First-principles data

compound, symmetry, theory, holes' conductivity mass on HSE06's bands [mₑ]
orthorhombic BeSiSb2, #33, "a thermal average over PBEsol's bands (fitted to HSE06's, with spin-orbit coupling)", 0.268